Calculated properties

r²SCAN + spin-orbit coupling gives VNi14In (space group P4/mmm) a magnetocrystalline anisotropy energy of 0.029 meV per magnetic atom and a μ₀M_spin of 0.43 T.
r²SCAN+U gives Mn2ZrTaO8 (space group Cmmm) an enthalpy of formation of -2.70 eV per atom.
DFT-PBEsol gives a v<sub>C</sub><sup>0</sup> center (next to 2 Mo and 4 Ta) in monoclinic Ta<sub>2</sub>Mo<sub>4</sub>C<sub>3</sub> (space group C2/m) (27-atom supercell, referenced to the pure elements) an energy of formation of 2.13 eV.
r²SCAN+rVV10 gives monoclinic C<sub>14</sub>H<sub>10</sub>CoN<sub>8</sub>O<sub>2</sub> (space group C2/m) a largest sphere-integrated spin magnetic moment of 2.57 μB.
a dielectric-dependent hybrid + spin-orbit coupling gives the β-Ga<sub>2</sub>O<sub>3</sub>–β-(Al<sub>x</sub>In<sub>1−x</sub>)<sub>2</sub>O<sub>3</sub> (x = 0.75) heterointerface, coherently strained to (010)-oriented β-Al<sub>1.5</sub>In<sub>0.5</sub>O<sub>3</sub> a CBO (β-Al<sub>1.5</sub>In<sub>0.5</sub>O<sub>3</sub> − β-Ga<sub>2</sub>O<sub>3</sub>) of 0.811 eV, a calculated energy gap of β-Ga<sub>2</sub>O<sub>3</sub> of 5.055 eV and a calculated energy gap of β-Al<sub>1.5</sub>In<sub>0.5</sub>O<sub>3</sub> of 6.116 eV.
r²SCAN+D3(BJ) gives monoclinic C<sub>4</sub>H<sub>16</sub>Cl<sub>4</sub>FeN<sub>2</sub> (space group P2<sub>1</sub>/c) (under 2 GPa pressure) a lowest q = 0 optical phonon frequency ν<sub>opt</sub> (minus sign if imaginary) of 34.86 cm⁻¹.
DFT-r2SCAN gives tetragonal Mg<sub>2</sub>SnSiN<sub>4</sub> (space group I-42m) a direction-averaged coefficient of linear thermal expansion (CLTE) at 300 K of 4.1 ppm/K, an average linear thermal expansion coefficient between 300 and 1000 K of 5.9 ppm/K, a fully quasi-harmonic thermal expansion coefficient at 300 K of 4.1 ppm/K, a Grüneisen parameter γ at 300 K of 0.85, an isochoric temperature derivative of pressure at 300 K of 1.9 MPa/K and a volumetric expansion from zero-point vibrations relative to the static lattice of 0.81 % of volume.
r²SCAN shifted to the HSE06 gap + spin-orbit coupling gives trigonal Bi<sub>4</sub>In<sub>2</sub>S<sub>9</sub> (space group P-3c1) a n<sub>∞</sub> of 3.40, an ε<sub>∞</sub> of 11.5, an index of refraction n for 589 nm light of 4.38, a Δn (long-wavelength limit) of 0.067, a Δn(589 nm) of 0.177 and a threshold energy for direct absorption of 1 per micrometer of 1.62 eV.